Simulation summary

At the r²SCAN level, LaMgMnGe₂ (space group No. 119) shows a lanthanum 5d occupation number per atom of 2.3, an occupied La 5d band centre relative to E_F of -2.53 eV, a lanthanum 4f occupation number per atom of 0.2, an occupied La 4f band centre relative to E_F of -1.75 eV, a manganese 3d occupation number per atom of 5.6 and an occupied Mn 3d band centre relative to E_F of -3.39 eV.